First-principles data

Crystal & Space group & Case & Functional & Result \\
\hline
Ba9In4 & I4/m & (100) surface, ending in In over Ba and, on the other side, ending in Ba over In & r2SCAN & mean surface energy 0.40 J/m²; mean tensile surface stress averaged over directions 0.2 N/m \\
triclinic Ni$_{3}$Mn$_{2}$Ti(PO$_{4}$)$_{6}$ & P1, No. 1 & - & r2SCAN+U & distance to the next valence band of its spin 0.02 eV \\
Cs2BaCeF8 & I-4m2 & - & r2SCAN+SOC & r2SCAN gap with the coupling 2.74 eV \\
CaRh3B2 & P6/mmm & (0001) surface, ending in half a plane of Rh over CaB2 & r2SCAN & outer atoms move out from slab middle (Rh) -0.23 Å \\
YSn2Bi & P4/mmm & - & r2SCAN+rVV10 & interband ε2 (0.5 eV) 76; interband ε2 (0.75 eV) 76; interband ε2 (1 eV) 56; interband ε2 (1.25 eV) 37; interband ε2 (1.5 eV) 30; interband ε2 (2 eV) 25 \\
monoclinic PdGeO$_{4}$ & C2/m, No. 12 & p-type transport & r2SCAN+SOC & highest power factor over relaxation time (300 K) 16 ×10¹⁰ W/(m K² s); highest power factor over relaxation time (600 K) 34 ×10¹⁰ W/(m K² s); highest power factor over relaxation time (900 K) 46 ×10¹⁰ W/(m K² s) \\
hexagonal CsLuO$_{2}$ (cesium lutetium oxide) & P6$_{3}$/mmc, No. 194 & - & TASK & calculated band gap 4.01 eV \\
cubic HoRh$_{3}$C (holmium rhodium carbide) & Pm-3m, No. 221 & p-type transport & HSE06 & Seebeck coefficient at 300 K (doping 1e+18 per cm³) -4 μV/K; Seebeck coefficient at 300 K (doping 1e+19 per cm³) -4 μV/K; Seebeck coefficient at 300 K (doping 1e+20 per cm³) -2 μV/K; Seebeck coefficient at 300 K (doping 1e+21 per cm³) 45 μV/K \\